{"formula": "Al2CrF9", "sg": "P-3m1, no. 164", "xc": "r²SCAN+U", "conduction-band effective mass [m0]": 5.70}
{"formula": "Mg2IrSn2", "sg": "C2/m, no. 12", "xc": "r2SCAN", "volume-specific absorption cross-section σ_abs/V of a small sphere in H₂O (400–700 nm) [μm²/μm³]": 19, "volume-specific absorption cross-section σ_abs/V of a small sphere in H₂O (700–1350 nm) [μm²/μm³]": 6.4}
{"formula": "ordered Ba1.5Sr0.5Ga", "sg": "Pmc2_1, no. 26", "xc": "r2SCAN", "N_5d(EF) of Ba in states/(eV·Ba atom)": 0.66, "N_4d(EF) of Sr in states/(eV·Sr atom)": 0.53, "N_4s(EF) of Ga in states/(eV·Ga atom)": 0.014, "N_4p(EF) of Ga in states/(eV·Ga atom)": 1.42}
{"formula": "C10H8CdN6S2", "sg": "Cmce, no. 64", "xc": "r²SCAN+rVV10", "rigidity modulus [GPa]": 7.3, "Young's modulus [GPa]": 18.8, "Poisson's ratio (μ)": 0.30, "volumetric mass density [g/cc]": 2.01, "hydrostatic bulk modulus [GPa]": 14.2, "universal anisotropy": 1.9}
{"formula": "Ba3Ga2Al2", "sg": "Immm, no. 71", "xc": "r2SCAN", "Fermi-level density of states [per eV per atom]": 0.82}
{"formula": "Cu3Au(111)/Mo5Si3(101) interface", "xc": "r²SCAN+rVV10", "reversible work per unit area to separate the interface into two free surfaces [J/m²]": 3.31, "adhesion energy Wad (capped at twice the metal's surface energy) [J/m²]": 3.26, "equilibrium contact angle [deg]": 0, "interfacial distance [angstrom]": 1.51}
{"formula": "Si", "sg": "C2/m", "case": "+2.4% biaxial strain in the (010) plane", "experiment": "unstrained Si (cubic, Fd-3m): band gap = 1.12 eV (298 K)", "xc": "evGW@r²SCAN", "calculated electronic band gap [eV]": 1.2}
{"formula": "Ni(111) on CaMoO4(112) (scheelite structure)", "xc": "r²SCAN+rVV10", "remark": "this method failed a lab check: a work of adhesion's change between two substrates", "reversible work per unit area to separate the interface into two free surfaces [J/m²]": 0.98, "adhesion energy Wad (capped at twice the metal's surface energy) [J/m²]": 0.98, "equilibrium contact angle [deg]": 127}
{"formula": "monoclinic HfO2", "sg": "P2_1/c, no. 14", "case": "O-vacancy-assisted migration of O-site N, q=-1", "xc": "r2SCAN", "E_mig along [0 1 0] [eV]": 3.24, "highest transition-state energy among solute hops [eV]": 3.09, "upper-bound migration energy Em parallel to the (1 0 0) plane [eV]": 3.34, "3D migration energy Em (upper bound) [eV]": 3.37}
{"formula": "P63/mmc Nb2AlC(0001) on P-1 In4Sn3O12(001)", "xc": "r²SCAN+rVV10", "remark": "this method failed a lab check: work of separation", "work per unit area to separate the interface into two free surfaces [J/m²]": 3.84}
{"formula": "Sn5Sb4Te", "sg": "Immm, no. 71", "xc": "r²SCAN+rVV10", "rigidity modulus [GPa]": 28.4, "Young's modulus [GPa]": 73.3, "Poisson's ratio (μ)": 0.29, "volumetric mass density [g/cc]": 6.94, "hydrostatic bulk modulus [GPa]": 58.2, "universal anisotropy": 1.5}
{"formula": "ScOs3B4", "sg": "Cmcm, no. 63", "case": "gap: HSE06, wavelength: 365, period: 100, width: 30, height: 100", "xc": "Meep, on r²SCAN", "wire grid polarizer contrast ratio at 365 nm [dB]": 33.1, "TM transmittance of the wire-grid polarizer at 365 nm [%]": 71}
{"formula": "ZnAlSbTe", "sg": "Pmm2, no. 25", "xc": "r2SCAN", "volumetric mass density [g/cc]": 4.88, "energy above the convex hull of competing phases [meV atom⁻¹]": 45, "E_coh [eV/atom]": 2.84}
{"formula": "C40 NbGe2", "xc": "r2SCAN", "rigidity modulus [GPa]": 117, "Young's modulus [GPa]": 280}
{"formula": "Fe3O4", "sg": "Cmcm", "xc": "r²SCAN+U and HSE06", "maximum polar-mode LO frequency ωLO [cm^-1]": 638}
{"formula": "SrMg2PtGe", "sg": "I4mm, no. 107", "case": "point defect Ag_Mg, substitution level 1/10", "xc": "r²SCAN+rVV10", "N(E) within ~0.4 eV of EF [states/eV per atom]": 0.433}
{"formula": "Hf2TaSe4Te2", "sg": "P3m1", "case": "+1% uniaxial strain along [1-100], other dimensions held", "xc": "rVV10", "lowest optical-branch frequency at the BZ center (negative for an imaginary mode) [cm^-1]": 17.33}
{"formula": "Al4SiGe3P4", "sg": "Cm, no. 8", "case": "ε_biax = -1% in the (001) plane", "xc": "r2SCAN", "maximum first-shell Al–neighbour separation r_max [angstrom]": 2.477, "strain perpendicular to the (001) plane [%]": 0.557}
{"formula": "NaRa2AmO6", "sg": "Fm-3m", "xc": "r2SCAN", "energy above the hull (EAH) [meV atom⁻¹]": 7, "E_coh [eV/atom]": 4.76, "volumetric mass density [g/cc]": 8.45, "energy of formation including the spin-orbit interaction [eV/atom]": -2.558}
{"formula": "KGdZnSe3", "sg": "Cmcm", "xc": "r²SCAN+rVV10 shifted to the HSE06 gap", "direct absorption edge (α = 1 μm⁻¹) [eV]": 3.20, "calculated absorption onset relative to the band gap [eV]": 0.20, "direct absorption edge (α = 10 μm⁻¹) [eV]": 3.46, "linear absorption coefficient (direct transitions, 589 nm) [per μm]": 0.00, "η_max of an ideal 0.5 μm thick solar cell (direct transitions only) [%]": 2.8}
{"formula": "POCl3", "sg": "Pmn2_1, no. 31", "case": "at a pressure of 3 GPa", "xc": "G0W0+BSE", "Eb^exc of the direct-exciton ground state [eV]": 2.226, "spectral position of the lowest-energy bright exciton [eV]": 7.273, "strong-absorption onset (α = 10 μm⁻¹) [eV]": 7.160, "reflectance at 589 nm [%]": 6.515, "index of refraction n for 589 nm light": 1.685}
{"formula": "MnTa3V8N6", "sg": "Cm, no. 8", "xc": "r2SCAN", "largest atomic magnetic moment [Bohr magnetons]": 2.99, "net magnetization [T]": 0.00, "absolute spin polarisation at the Fermi level [%]": 0.00, "ferromagnetic stabilization energy relative to the lowest competing magnetic order [meV per magnetic atom]": -36.7}
{"formula": "HgZn2Se3", "sg": "Cc, no. 9", "case": "point defect N_Se, at (0.14, 0.26, 0.87), Wyckoff 4a", "xc": "HSE06", "acceptor ionization energy (0/-) [eV]": 0.04, "transition level ε(0/-) measured down from the CBM [eV]": 1.40}
{"formula": "Be3TeSe2", "sg": "P3m1", "case": "(01-14) surface", "xc": "r²SCAN+rVV10", "E_surf [J/m²]": 0.6}